Calculated properties

GaAgLaCa [F-43m, No. 216]
functional: r²SCAN
energy above hull: 35 meV/atom
cohesive energy: 3.39 eV/atom
states at Fermi level: 0.70 per eV per atom
unenhanced Sommerfeld coefficient: 6.60 mJ/(mol K²)
density: 5.67 g/cm³